DFT results

r2SCAN predicts that mercury beryllium selenide (Hg3Be2Se5) in R3m (remark: without LO-TO splitting) has a highest optical phonon frequency at Γ of 556 1/cm.

MACE-MPA-0 (machine-learned potential) gives CaAg2SiSTe3 in Cm (remark: without LO-TO splitting) a highest optical phonon frequency at Γ of 427 1/cm.

PBEsol gives Ca2TiGeO6 in Fm-3m (remark: without LO-TO splitting) a highest optical phonon frequency at Γ of 878 1/cm.

r2SCANh predicts that PbZrO4 in I41/a (remark: without LO-TO splitting) has a highest optical phonon frequency at Γ of 678 1/cm.